Computed values

Fm-3m Ac(100) on I4/mcm Zr2Si(001) / r2SCAN+rVV10 / work of separation per unit area 2.00 J/m2 / minimum interfacial distance 3.02 Å / work function difference (Ac minus Zr2Si) -2.29 eV
SrTiO3(110) on Pb2ZrTiO6(110) [perovskite (100)] / r2SCAN+rVV10 / work of separation per unit area 1.32 J/m2 / minimum interfacial distance 1.96 Å / interface dipole -0.697 eV
Sn(101) on Cu(100), coincidence cell 3 / r2SCAN+rVV10 / work of separation per unit area 2.07 J/m2 / minimum interfacial distance 2.61 Å / work function difference (Sn minus Cu) -0.139 eV
Sc2O3(110)/Na(110) interface / r2SCAN+rVV10 (remark: this method failed a lab check: a work of adhesion's change between two substrates) / interface separation energy 0.66 J/m2 / work of adhesion (limited to the metal's work of cohesion) 0.53 J/m2 / contact angle 0 °
KN3(100) on cubic ZnS(110) / r2SCAN+rVV10 / work of separation per unit area 0.398 J/m2 / minimum interfacial distance 2.05 Å / interface dipole -1.29 eV
TbAs(100) on TiN(100) / r2SCAN+rVV10 / work of separation per unit area 1.10 J/m2 / minimum interfacial distance 2.64 Å / work function difference (TbAs minus TiN) 1.27 eV
Pd(110) on MgB7(010), coincidence cell 3 / r2SCAN+rVV10 (remark: this method failed a lab check: work of separation) / work of separation per unit area 3.63 J/m2
TiRu(110) on Sc2Te3(001) / r2SCAN+rVV10 (remark: this method failed a lab check: work of separation) / work of separation per unit area 1.93 J/m2
Ti-terminated Ti2SC(0001)/Al(111) interface / r2SCAN+rVV10 / interface separation energy 3.52 J/m2 / work of adhesion (limited to the metal's work of cohesion) 2.06 J/m2 / contact angle 0 ° / interfacial distance 2.35 Å
ScAl3(100) on BaNb4O6(001) / r2SCAN+rVV10 / work of separation per unit area 2.04 J/m2 / minimum interfacial distance 1.87 Å / work function difference (ScAl3 minus BaNb4O6) 1.35 eV
Pm-3m TiRe(100) on Pnma GeS(100) / r2SCAN+rVV10 (remark: this method failed a lab check: work of separation) / work of separation per unit area 3.24 J/m2
tetragonal HfO2(001) on KNbO3(100) / r2SCAN+rVV10 / work of separation per unit area 0.259 J/m2 / minimum interfacial distance 2.81 Å / interface dipole 0.668 eV
Ca4Sb2O(001) on AlGa3N4(010) [wurtzite (11-20)] / r2SCAN+rVV10 / work of separation per unit area 0.91 J/m2 / minimum interfacial distance 2.36 Å / interface dipole -0.59 eV
P63/mmc Sc2O2S(0001) on Fm-3m PbSe(100) / r2SCAN+rVV10 / work of separation per unit area 0.48 J/m2 / minimum interfacial distance 2.67 Å / interface dipole 0.04 eV
Sn(100) on HoTe(100) / r2SCAN+rVV10 / work of separation per unit area 1.47 J/m2 / minimum interfacial distance 3.18 Å / work function difference (Sn minus HoTe) 0.694 eV
BeSiN2(010) on AlF3(01-12) / r2SCAN+rVV10 / work of separation per unit area 1.30 J/m2 / minimum interfacial distance 1.67 Å / interface dipole -2.32 eV
CdTe(111)A on hexagonal MoTe2(0001), coincidence cell 2 / r2SCAN+rVV10 / work of separation per unit area 0.293 J/m2 / minimum interfacial distance 3.42 Å / interface dipole 0.313 eV
Au(111) on Ta2O5(111) (B-type pentoxide structure) / r2SCAN+rVV10 (remark: this method failed a lab check: a work of adhesion's change between two substrates) / interface separation energy 0.53 J/m2 / work of adhesion (limited to the metal's work of cohesion) 0.53 J/m2 / contact angle 124 °
rutile-structured TiO2(100)/Ir(111) interface / r2SCAN+rVV10 (remark: this method failed a lab check: a work of adhesion's change between two substrates) / interface separation energy 0.95 J/m2 / work of adhesion (limited to the metal's work of cohesion) 0.95 J/m2 / contact angle 132 °
Cu(111) on GaN(10−10) (wurtzite structure) / r2SCAN+rVV10 (remark: this method failed its lab check) / interface separation energy 1.95 J/m2 / work of adhesion (limited to the metal's work of cohesion) 1.95 J/m2 / contact angle 87 °
WTe2(001) on ScAl3(100) / r2SCAN+rVV10 / work of separation per unit area 0.70 J/m2 / minimum interfacial distance 2.83 Å / work function difference (WTe2 minus ScAl3) 0.68 eV
SrGa2Te4(010) on InN(10-10) / r2SCAN+rVV10 / work of separation per unit area 0.830 J/m2 / minimum interfacial distance 2.53 Å / interface dipole -1.03 eV
Pnnm NiSb2(101) on P63mc CdS(10-10) / r2SCAN+rVV10 (remark: this method failed a lab check: work of separation) / work of separation per unit area 0.625 J/m2
CuAl2(110) on tetragonal ZrO2(001) / r2SCAN+rVV10 (remark: this method failed a lab check: work of separation) / work of separation per unit area 1.44 J/m2
La(001) on Ta2C(0001) (anti-CdI2 structure) / r2SCAN+rVV10 / interface separation energy 2.74 J/m2 / work of adhesion (limited to the metal's work of cohesion) 1.68 J/m2 / contact angle 0 ° / interfacial distance 2.68 Å
Pm-3n Nb3Sn(111) on Fm-3m CeO2(111) / r2SCAN+rVV10 (remark: this method failed a lab check: work of separation) / work of separation per unit area 2.38 J/m2
cubic CdS(111)A on Bi2Se3(0001) / r2SCAN+rVV10 / work of separation per unit area 0.376 J/m2 / minimum interfacial distance 2.98 Å / interface dipole 0.397 eV
R-3m Bi2Te3(0001) on F-43m SiC(110) / r2SCAN+rVV10 / work of separation per unit area 0.519 J/m2 / minimum interfacial distance 2.17 Å / interface dipole -0.747 eV
RuSe2(100) on CdSiAs2(101) / r2SCAN+rVV10 / work of separation per unit area 0.59 J/m2 / minimum interfacial distance 2.44 Å / interface dipole 0.33 eV
NbTe2(20-1) on MnPt(110) / r2SCAN+rVV10 / work of separation per unit area 1.51 J/m2 / minimum interfacial distance 2.68 Å / work function difference (NbTe2 minus MnPt) 0.43 eV
rhombohedral GeTe(11-20) on Y2O3(110) / r2SCAN+rVV10 / work of separation per unit area 0.795 J/m2 / minimum interfacial distance 1.84 Å / interface dipole 1.96 eV
PdS(101) on SrTiO3(110), coincidence cell 2 / r2SCAN+rVV10 / work of separation per unit area 0.879 J/m2 / minimum interfacial distance 2.04 Å / interface dipole 1.27 eV